r2SCAN run on Sc3Zr3MnBi2 in P-62m finished: net magnetic moment = 0.00 μB per formula unit
r2SCAN run on LiTi2C in P63/mmc finished: net magnetic moment = 0.00 μB per formula unit